Formula; Symmetry; System; Theory; Remark; Result
monoclinic AuNiS2; P2/c, monoclinic; -; PBEsol+DMFT; -; computed band gap 0.0 eV
Ag2ZnIn; P4mm; -; r²SCAN; -; resistivity times mean free path along worst axis 11.5 ×10⁻¹⁶ Ω m²
tetragonal PdGeRuO6; P42nm, tetragonal; -; r²SCAN; -; "shear modulus 107 GPa; Young's modulus 280 GPa; Poisson ratio 0.31; density 6.80 g/cm³; hydrostatic bulk modulus 240 GPa; universal anisotropy index 2.7"
trigonal AlB5N6; P3m1, trigonal; -; r²SCAN; -; volume 7 Å³ per atom
cubic ScHf7Os8; Pm-3m, cubic; spin-orbit: if heavy; the bands' velocities (r2SCAN, with PBEsol's spin-orbit correction); -; plasma energy in r2SCAN 4.20 eV
C20H23N3O6S2; P1; -; r2SCAN+rVV10; -; formation energy -0.2 eV per atom
Sc/GaP(100) stack; -; -; r²SCAN; -; interface energy -2.97 J/m²
C26H24N6O4; P-1; -; r2SCAN+rVV10 shifted to the HSE06 gap; -; "computed onset above band gap 0.08 eV; onset of direct absorption at 10 per μm 3.38 eV; direct absorption at 589 nm 0.00 per μm; efficiency of an ideal solar cell 0.5 μm thick by direct absorption 3.4 %"
triclinic SrCu(CO3)2; P-1, triclinic; -; r2SCAN+U; -; "field gradient Vzz (Sr) 4.41 ×10²¹ V/m²; field gradient's asymmetry (Sr) 0.76; quadrupole coupling size (Sr) 32.6 MHz; highest NQR line (Sr) 5.16 MHz; field gradient Vzz (Cu) -15.9 ×10²¹ V/m²; field gradient's asymmetry (Cu) 0.04"
tetragonal FeOF (iron(III) oxyfluoride); P42/m, tetragonal; -; r2SCAN+U; -; "rms displacement at 298 K (Fe, c) 0.062 Å; rms displacement at 298 K (Fe, perpendicular to c) 0.071 Å; rms displacement at 298 K (O, c) 0.070 Å; rms displacement at 298 K (O, perpendicular to c) 0.084 Å; rms displacement at 298 K (F, c) 0.086 Å; rms displacement at 298 K (F, perpendicular to c) 0.089 Å"
trigonal BaSnSb2O8; P-3m1, trigonal; -; PBEsol+D3(BJ); without LO-TO splitting; highest zone-center phonon 896 cm⁻¹
monoclinic Ca4Al2Si2O11; C2, monoclinic; H interstitial, defect formation energy minimized over growth conditions; r2SCAN with HSE06 band edges; -; "formation energy with Fermi level at valence band top (charge +1) -1.64 eV; formation energy with Fermi level at valence band top (charge -1) 6.02 eV"
C6H4O2NCl; P-1; -; r2SCAN+SOC; -; "valence spin splitting 0.00 meV; valence spin splitting coefficient α 0.00 eV Å; conduction spin splitting 0.00 meV; conduction spin splitting coefficient α 0.00 eV Å"
amorphous 59.1Al2O3–22.7La2O3–18.2SrO (mol%); -; -; r2SCAN+rVV10; "a learned potential made the glass; this method failed its lab check; its conductivities tend to be low"; "Allen-Feldman thermal conductivity (100 K) 0.396 W/(m K); Allen-Feldman thermal conductivity (150 K) 0.567 W/(m K); Allen-Feldman thermal conductivity (200 K) 0.691 W/(m K); Allen-Feldman thermal conductivity (250 K) 0.781 W/(m K); Allen-Feldman thermal conductivity (400 K) 0.928 W/(m K); Allen-Feldman thermal conductivity (500 K) 0.975 W/(m K)"
antiperovskite Sr3GeO; Pnma, orthorhombic; (100) surface; r2SCAN+rVV10; -; surface energy 0.8 J/m²
tetragonal Ti4AgZn; P4/mmm, tetragonal; -; LDA; -; density of states within about 0.2 eV of the Fermi level 0.813 states/eV per atom
orthorhombic AgC2N3 (silver(I) dicyanamide); Pnma, orthorhombic; -; r²SCAN; -; "lowest optical phonon at the zone centre (negative if imaginary) -42.92 cm⁻¹; mean electronic relative permittivity 3.432; long-wavelength refractive index (mean over directions) 1.853"
orthorhombic Sc2Zn2Ga3; Cmcm, orthorhombic; -; r²SCAN; -; "states at the Fermi level per eV per atom of its element (Sc 3d) 0.71; states at the Fermi level per eV per atom of its element (Zn 3d) 0.009; states at the Fermi level per eV per atom of its element (Ga 4s) 0.014; states at the Fermi level per eV per atom of its element (Ga 4p) 0.18"
trigonal V10Ge6C; P-31m, trigonal; -; r²SCAN; -; "plasma frequency 2.53 eV; rms Fermi velocity 2.13 ×10⁵ m/s; resistivity times mean free path 17.7 ×10⁻¹⁶ Ω m²; lowest plasma frequency 2.46 eV; highest plasma frequency 2.65 eV; resistivity times mean free path along best axis 16.6 ×10⁻¹⁶ Ω m²"
hexagonal Sr3AlN3; P63/m, hexagonal; -; r²SCAN; -; "vibrational free energy (50 K) 53 meV/atom; vibrational free energy (100 K) 51 meV/atom; vibrational free energy (200 K) 38 meV/atom; vibrational free energy (298 K) 16 meV/atom; vibrational free energy (600 K) -89 meV/atom; vibrational free energy (1000 K) -285 meV/atom"
baghdadite (Ca3ZrSi2O9); -; F on the O site, Wyck. 4e, frac. coords 0.34 0.61 0.02, defect's lowest-energy growth limit; r2SCAN with HSE06 band edges; -; formation energy with Fermi level in mid gap -0.60 eV
bixbyite yttrium(III) oxide; -; diffusion of interstitial Ti, q=+4; HSE06; "r2SCAN's barrier changed by -0.51 eV from the smaller supercell to the larger, so it may not be converged in the cell's size; r2SCAN's value in the smaller cell, where this and the later corrections are taken, differs from the larger cell's by 0.52 eV; this method missed its lab check"; migration barrier (in all three dimensions) 1.85 eV
trigonal Hg3W8Se16; P-3m1, trigonal; -; r2SCAN+rVV10; -; volume 23 Å³ per atom
bixbyite In2O3; Ia-3; Zr on In's site next to a vacancy of In; PBE0; "Zr_In–v_In(+2) can rearrange into a lower defect; the host may rearrange around Zr_In–v_In(+2); the host may rearrange around v_In(+1)"; binding energy (positive if they attract) (Zr_In(+1) + v_In(+1) → Zr_In–v_In(+2)) 0.23 eV